Computed values

r2SCAN run on GaAu₂Ti₃ [P4/mmm] finished: main component V_zz of the EFG tensor at Ga = -8.76 ×10²¹ V/m², Ga-site field-gradient asymmetry parameter = 0.00, magnitude of C_Q(Ga) = 36.2 MHz, frequency of the uppermost Ga NQR line = 18.1 MHz
r2SCAN run on Ga₂FeY₈ [C2/m] finished: main component V_zz of the EFG tensor at Fe = -4.84 ×10²¹ V/m², Fe-site field-gradient asymmetry parameter = 0.08, main component V_zz of the EFG tensor at Ga = 2.40 ×10²¹ V/m², Ga-site field-gradient asymmetry parameter = 0.70, magnitude of C_Q(Ga) = 9.91 MHz, frequency of the uppermost Ga NQR line = 5.34 MHz
r2SCAN run on Rh₉RuMn₂ [P4/mmm] finished: main component V_zz of the EFG tensor at Mn = -0.41 ×10²¹ V/m², Mn-site field-gradient asymmetry parameter = 0.00, magnitude of C_Q(Mn) = 3.28 MHz, frequency of the uppermost Mn NQR line = 0.985 MHz
r2SCAN run on La2Pt4GeSb3 [P-4m2] finished: main component V_zz of the EFG tensor at La = -0.79 ×10²¹ V/m², magnitude of C_Q(La) = 3.96 MHz, frequency of the uppermost La NQR line = 0.846 MHz, main component V_zz of the EFG tensor at Ge = -7.47 ×10²¹ V/m², Ge-site field-gradient asymmetry parameter = 0.00
r2SCAN run on Sc₂ZnF₈ [C2/m] finished: main component V_zz of the EFG tensor at Zn = -6.45 ×10²¹ V/m², Zn-site field-gradient asymmetry parameter = 0.76, magnitude of C_Q(Zn) = 19.0 MHz, frequency of the uppermost Zn NQR line = 5.24 MHz, main component V_zz of the EFG tensor at Sc = -4.02 ×10²¹ V/m², Sc-site field-gradient asymmetry parameter = 0.47
r2SCAN run on Ta₉Co₂S₆ [P-62m] finished: main component V_zz of the EFG tensor at Co = 2.54 ×10²¹ V/m², Co-site field-gradient asymmetry parameter = 0.27, magnitude of C_Q(Co) = 25.8 MHz, frequency of the uppermost Co NQR line = 5.49 MHz
r2SCAN run on Ta₂SnMg₂O₈ [C2/c] finished: main component V_zz of the EFG tensor at Mg = 1.55 ×10²¹ V/m², Mg-site field-gradient asymmetry parameter = 0.51, magnitude of C_Q(Mg) = 7.47 MHz, frequency of the uppermost Mg NQR line = 2.14 MHz, main component V_zz of the EFG tensor at Sn = -3.40 ×10²¹ V/m², Sn-site field-gradient asymmetry parameter = 0.42
r²SCAN+rVV10 run on Hg₃S₂I₂ [Imma] finished: main component V_zz of the EFG tensor at S = -7.20 ×10²¹ V/m², S-site field-gradient asymmetry parameter = 0.14, magnitude of C_Q(S) = 12.1 MHz, frequency of the uppermost S NQR line = 6.06 MHz